Q: What does r²SCAN+rVV10 give for C11H10ClNO3 [P21]?
A: The volume of the conventional unit cell is 505.4 Å³, the number of formula units Z is 2 and the volume per atom is 9.720 Å³.